Computed values

When Ba2BeAs2 (Ibam, orthorhombic) is calculated with r²SCAN+rVV10, the unit cell volume is 567.6 Å³ and the number of atoms in the cell is 20.
We ran PBEsol+D3(BJ) on AgNO3 (R3c) and found that its unit cell volume (hexagonal axes) is 372.1 Å³ and its number of formula units Z is 6.
We ran r2SCAN on KLiF2 (R-3m) and found that its unit cell volume (hexagonal axes) is 241.9 Å³ and its number of atoms in the cell is 12.
When Hf3Pt5 (Pbam) is calculated with r2SCAN, the unit cell volume is 279.1 Å³ and the number of atoms in the cell is 16.
We ran r2SCAN on Ba4HfSnO8 (Cmmm, orthorhombic) and found that its unit cell volume is 462.0 Å³ and its number of atoms in the cell is 28.
When IrBe3 (I4/mmm, tetragonal) is calculated with r2SCAN, the unit cell volume is 76.88 Å³, the number of formula units Z is 2 and the volume per atom is 9.610 Å³.
We ran SCAN on Sr2NiSbO6 (Fm-3m, cubic) and found that its unit cell volume (Z = 4) is 476.5 Å³.
When BaCaZrNbO6 (F-43m, cubic) is calculated with SevenNet-l3i5 (machine-learned potential), the unit cell volume is 574.9 Å³ and the number of atoms in the cell is 40.
We ran PET-OMat-S (machine-learned potential) on TlRbSn2I6 (P4/mmm, tetragonal) and found that its unit cell volume (Z = 1) is 488.0 Å³ and its volume per atom is 48.80 Å³.
When ScNbSi2 (Pmn21, orthorhombic) is calculated with PET-OMAD-S+D3(BJ) (machine-learned potential), the unit cell volume is 124.2 Å³ and the number of atoms in the cell is 8.
We ran r2SCAN on Lu(TeO3)F (P21/m, monoclinic) and found that its unit cell volume is 202.0 Å³, its number of atoms in the cell is 12 and its volume per atom is 16.83 Å³.
We ran r2SCAN on Ti3Cu4Sn2 (P-62m, hexagonal) and found that its unit cell volume (9 atoms) is 142.7 Å³ and its volume per atom is 15.86 Å³.